Calculated properties

| Crystal | Space group | Case | Theory | Remark | Result |
|---|---|---|---|---|---|
| TiCu₃ | Pm3̄m, No. 221 | - | DFT-HSE06 | doubtful | E_form 0.16 eV atom⁻¹ |
| Be₄Te₃Se | P4̄m2, No. 115 | (100) surface, terminated by Be₂Te₂ over Be₂TeSe, from the bulk band edges | DFT-r2SCAN | - | valence band maximum below the vacuum level 5.56 eV |
| Sc₆As₃SeS₂ | C2/m, No. 12 | - | DFT-r2SCAN | - | real permittivity ε′ at 633 nm 5.5; imaginary part of the dielectric function at 633 nm 5.2 |
| LiSrSbS3 | P21/c | holes | r2SCAN + spin-orbit coupling | - | 600 K Seebeck coefficient when doped to 1e+18 carriers per cubic centimeter 664 uV/K; 600 K Seebeck coefficient when doped to 1e+19 carriers per cubic centimeter 466 uV/K; 600 K Seebeck coefficient when doped to 1e+20 carriers per cubic centimeter 274 uV/K; 600 K Seebeck coefficient when doped to 1e+21 carriers per cubic centimeter 110 uV/K |
| VAl | Cmmm, No. 65 | - | PET-OMAD-S (machine-learned potential) | doubtful: it relaxed to a cell whose proportions differ from the given one's by over 8% | G_VRH 53.52 GPa; polycrystalline Young's modulus (Hill) 143.0 GPa; VRH Poisson's ratio 0.336; speed of sound (longitudinal, polycrystalline) 6.805 km/s; polycrystalline transverse sound velocity 3.383 km/s; Debye temperature from elastic wave velocities 470.8 K |
| Sr2ZnSbAs | P21/m | - | DFT-HSE06 | - | calculated energy band gap 0.92 eV |
| MnTiTe₄ | P2/m, No. 10 | - | r2SCAN+rVV10 | - | NN Mn–Te separation 2.72 Å; NN Ti–Te separation 2.73 Å |
| La2Ag2In | Cmmm | - | DFT-r2SCAN | metallic, and in good metals electrons carry most of the heat | Pugh's ratio B/G 2.48; longitudinal sound velocity v_L 3.30 km/s; transverse wave speed c_T 1.69 km/s; mean acoustic wave velocity 1.89 km/s; T_Debye 189 K; minimum lattice contribution to the thermal conductivity 0.42 W/mK |
| TaSe2 | R-3m | sheet, 1 layer | vdW-DF2 | - | cleavage energy E_cl 0.28 J m-2 |
| Cs₃AcSc₂Te₆ | C2/m, No. 12 | - | r2SCAN+rVV10 | - | average volume per atom 38.9 Å³/atom |
| La₂FeIr₄Ge₃ | P4̄m2, No. 115 | - | DFT-r2SCAN | metallic, and in good metals electrons carry most of the heat | Pugh's ratio B/G 2.86; longitudinal sound velocity v_L 4.46 km/s; transverse wave speed c_T 2.18 km/s; mean acoustic wave velocity 2.45 km/s; T_Debye 275 K; minimum lattice contribution to the thermal conductivity 0.70 W/mK |
| CoNiCu₆ | P3m1, No. 156 | - | DFT-r2SCAN | - | average volume per atom 11.3 Å³/atom |